Simulation summary

* Sc3SeS2 (space group P-3m1, #164), nonmagnetic calculation: r2SCAN density 4.15 g/cm³, states at Fermi level 0.525 per eV per atom
* Fe0.25In0.75PO4 (space group Cmcm, #63), substitutionally disordered alloy: HSE06 calculated band gap 3.36 eV
* Pd12Pt3Al (space group P4/mmm, #123): r2SCAN net magnetic moment 0.16 μB/atom
* Ba3Al2Ge3 (space group P-62m, #189): r2SCAN volume 31.1 Å³/atom
* sinoite (disilicon dinitride oxide), H at an interstitial site adjacent to N on the O site: PBE0 binding energy (positive if they attract) (N_O(0) + H_i(+1) → N_O–H_i(+1)) 0.77 eV, binding energy (positive if they attract) (N_O(-1) + H_i(+1) → N_O–H_i(0)) 2.89 eV, binding energy (positive if they attract) (N_O(-1) + H_i(-1) → N_O–H_i(-2)) -0.52 eV
* SrGeP2 (space group I-42d): r2SCAN energy above hull 63 meV/atom, cohesive energy 3.79 eV/atom, density 3.79 g/cm³
* Ti2CrIr (space group P4/mmm, #123): r2SCAN plasma frequency 3.95 eV, rms Fermi velocity 4.30 ×10⁵ m/s, resistivity times mean free path 14.6 ×10⁻¹⁶ Ω m², lowest plasma frequency 3.39 eV, highest plasma frequency 4.21 eV, resistivity times mean free path along best axis 13.1 ×10⁻¹⁶ Ω m²
* α-pentalithium aluminate, substitutional F impurity at the O site, 8c site (0.23, 0.24, 0.75), most favorable growth conditions for this defect: r²SCAN with HSE06 band edges formation energy with Fermi level at valence band top (charge +1) -3.30 eV, formation energy with Fermi level at valence band top (charge 0) 2.34 eV, formation energy with Fermi level at valence band top (charge -1) 8.03 eV
* CrAsO4 (chromium arsenate) (space group Cmcm, #63): r²SCAN+U elastic constant (C44) 105 GPa, elastic constant (C55) 74.0 GPa, elastic constant (C66) 58.3 GPa
* AuSb2F12 (space group P-1, #2): r²SCAN+rVV10 elastic constant (C45) -1.9 GPa, elastic constant (C46) -2.9 GPa, elastic constant (C56) -1.3 GPa
* Zn5O2(AsO4)2 (space group P-1, #2): r²SCAN+U+rVV10 net magnetic moment 0.00 μB/atom
* Sr3In2Ge3O12 (space group Ia-3d), at 300 K: r2SCAN frequency below which heat is carried in 100 nm grains (50%) 74 cm-1, frequency below which heat is carried in 100 nm grains (90%) 186 cm-1
* Eu3P2S8 (space group R-3c, #167): r²SCAN+U mean spins with what they induce (Eu) 6.98 μB
* Ag2MnP2S6 (space group C2/c, #15): r²SCAN+rVV10 bulk over shear modulus 2.37, longitudinal sound speed 4.14 km/s, transverse sound speed 2.15 km/s, mean sound speed 2.41 km/s, Debye temperature 262 K, minimum lattice thermal conductivity 0.63 W/(m K)
* AcI3 (actinium iodide) (space group P63/m, #176): r²SCAN+rVV10 mean Bader basin volume (Ac) 25.8 Å³, mean Bader basin volume (I) 45.0 Å³
* gamma-dicalcium silicate (space group Pnma, #62), substitutional Li impurity at the Ca site, Wyckoff site 4a, x = 0, y = 0, z = 0: DD-RSH-CAM (remark: further charges may be stable) transition level above valence band (0/-1) 2.70 eV, transition level below conduction band (0/-1) 5.47 eV
* CsV(SO4)2 (space group R-3, #148): r²SCAN+U shifted to the HSE06 gap refractive index at 589 nm (across c) 1.67, refractive index at 589 nm (along c) 1.66
* AgZnAl (space group Amm2), (102) surface, sites: 2: RPA, on RPBE's structures adsorption energy of CO in the RPA -0.11 eV
* TiSnPtS6 (space group R3, #146), (0001) biaxial strain, ε = -1%: LDA hole mass (harmonic mean over directions) 0.869 m_e, energy relative to the unstrained cell 1.084 meV/atom, mean in-plane stress, positive in tension -1.126 GPa
* SrNiRhGa2 (space group I-4m2, #119): r2SCAN volume 18.6 Å³/atom
* HgSbP (space group P3m1): r²SCAN+D4 barrier to sliding 2.32 meV/Å², barrier to sliding, at the harder gap if there are two 2.32 meV/Å²
* Ca3Al2P4 (space group C2/c, #15), Al vacancy defect: HSE06 transition level above valence band (+3/+1) 0.16 eV, transition level below conduction band (+3/+1) 1.77 eV, transition level above valence band (+1/-1) 0.63 eV, transition level below conduction band (+1/-1) 1.30 eV, transition level above valence band (-1/-3) 1.03 eV, transition level below conduction band (-1/-3) 0.90 eV
* Y2Co2Sn (space group Cmmm, #65): r2SCAN electrons per atom (filled shells, Y 4d) 2.1, band centre from the Fermi level (filled shells, Y 4d) -2.12 eV, electrons per atom (filled shells, Co 3d) 7.8, band centre from the Fermi level (filled shells, Co 3d) -2.26 eV, electrons per atom (filled shells, Sn 5s) 1.4, band centre from the Fermi level (filled shells, Sn 5s) -7.53 eV
* PtSSe/SnSb2Te4 heterobilayer: HSE06 with r²SCAN's spin-orbit shift calculated lower sheet's gap 0.585 eV, calculated upper sheet's gap 2.111 eV
* Mg(VO)4(PO4)4 (space group P1): r²SCAN+U shifted to the HSE06 gap calculated onset above band gap 0.17 eV, onset of direct absorption at 10 per μm 3.93 eV, direct absorption at 589 nm 0.00 per μm, efficiency of an ideal solar cell 0.5 μm thick by direct absorption 9.8 %
* Y2Sc2AlN5 (space group Immm): PBEsol (remark: without LO-TO splitting) highest zone-center phonon frequency 671 cm-1
* HfGeH (space group C2/m, #12): r²SCAN, quasi-harmonic to first order mean linear thermal expansion at 300 K by r2SCAN 8.5 10⁻⁶/K, mean linear thermal expansion from 300 to 1000 K by r2SCAN 9.5 10⁻⁶/K, mean Grüneisen parameter at 300 K by r2SCAN 1.37, thermal pressure coefficient at 300 K by r2SCAN 2.84 MPa/K
* Fe4Si3Ge3 (space group C222, #21): HSE06 calculated band gap 0.79 eV
* Fddd RuAl2(101) on Pna21 ZnSiN2(010): r²SCAN+rVV10 with HSE06 band edges valence offset (film less substrate) 2.91 eV, conduction offset (film less substrate) -1.38 eV
* Pd2Ag2Ga7 (space group C2/m, #12): r2SCAN elastic constant (C44) 20.2 GPa, elastic constant (C55) 30.1 GPa, elastic constant (C66) 39.6 GPa, elastic constant (C15) 15.6 GPa, elastic constant (C25) -9.3 GPa, elastic constant (C35) 8.2 GPa
* In2SiS3 (space group P-1), electrons: r²SCAN+SOC (remark: The undoped crystal's own electrons and holes change the coefficient by 10 μV/K or more up to 10¹⁸ per cm³ at 900 K, and the second set's often at heavier doping and lower temperature too. Those values hang on the gap, and on giving electrons and holes the same relaxation time. r2SCAN usually makes a gap too narrow. HSE06 gives these bands a gap of 1.02 eV) Seebeck coefficient at 900 K (doping 1e+18 per cm³) -327 μV/K, Seebeck coefficient at 900 K (doping 1e+19 per cm³) -446 μV/K, Seebeck coefficient at 900 K (doping 1e+20 per cm³) -260 μV/K, Seebeck coefficient at 900 K (doping 1e+21 per cm³) -99 μV/K
* MgRhAsO6 (space group P-31c): r2SCAN field gradient Vzz (Mg) -0.23 ×10²¹ V/m², field gradient's asymmetry (Mg) 0.00, quadrupole coupling size (Mg) 1.09 MHz, highest NQR line (Mg) 0.327 MHz, field gradient Vzz (Rh) 1.69 ×10²¹ V/m², field gradient's asymmetry (Rh) 0.00